Computed values

[HSE06] tetragonal SiSe2 (I-42d), Se-site vacancy (VSe): E(0/2+) - E_VBM = 0.68 eV, E_CBM - E(0/2+) = 2.60 eV, E(1-/0) - E_VBM = 2.51 eV, E_CBM - E(1-/0) = 0.76 eV, E(2-/1-) - E_VBM = 2.68 eV, E_CBM - E(2-/1-) = 0.59 eV
[HSE06] β-Ga2O3 (C2/m), C on O's site next to a vacancy of O (remark: C_O–v_O(+6) may not be converged; the host may rearrange around C_O–v_O(+6)): metastable E(5+/6+) - E_VBM = 1.84 eV, metastable E_CBM - E(5+/6+) = 2.34 eV
[PBEsol] triclinic Ba2LaRuO6 (P-1), at 8 GPa (remark: not the ground state): net magnetic moment μ = 0.30 μB per atom
[PET-OMat-S (machine-learned potential)] trigonal HfMo2C2N (P3m1): average volume per atom = 11.1 Å^3/atom
[r2SCAN] Ca12Be17O29 (F-43m), at 300 K: wavenumber below which modes carry 50% of the heat in a polycrystal with 100 nm grains = 79 cm⁻¹, wavenumber below which modes carry 90% of the heat in a polycrystal with 100 nm grains = 174 cm⁻¹
[PET-OMat-S (machine-learned potential)] tetragonal Ti2CuPd5 (I4/mmm): Debye temperature from elastic constants = 365.9 K
[r2SCAN] orthorhombic Sr4Al3Sn (Pmm2): occupation n_3p per Al atom = 2.9, EF-referenced center of mass of the occupied Al 3p partial DOS = -1.42 eV, occupation n_5s per Sn atom = 1.5, EF-referenced center of mass of the occupied Sn 5s partial DOS = -7.16 eV, occupation n_5p per Sn atom = 3.7, EF-referenced center of mass of the occupied Sn 5p partial DOS = -1.77 eV
[r2SCAN] cubic LaAuInGa (F-43m): Ga-4p N(EF) per eV per Ga atom = 0.34
[LDA] monoclinic Zr2P2O (C2/m), -3% biaxial strain in the (100) plane, other dimensions held (remark: doubtful: the result may owe much to the strain of another method's geometry): electronic density of states near the Fermi level (within about 0.2 eV) = 0.164 states/eV per atom
[r2SCAN] alpha-La3Al11: optical absorption per unit volume of a small spherical particle in water between 400 and 700 nm = 11 μm²/μm³, optical absorption per unit volume of a small spherical particle in water between 700 and 1350 nm = 3.6 μm²/μm³
[r2SCAN with spin–orbit coupling] cubic LaInF6 (Fm-3m), p-type transport: thermopower at 600 K for a doping level of 1e+18 cm⁻³ = 799 μV K⁻¹, thermopower at 600 K for a doping level of 1e+19 cm⁻³ = 601 μV K⁻¹, thermopower at 600 K for a doping level of 1e+20 cm⁻³ = 403 μV K⁻¹, thermopower at 600 K for a doping level of 1e+21 cm⁻³ = 209 μV K⁻¹
[LDA] TiNbO4 (I-4m2), +4.5% shear strain between [100] and [001] (remark: doubtful): elastic strain energy = 2.315 meV atom⁻¹, shear stress = 1.397 GPa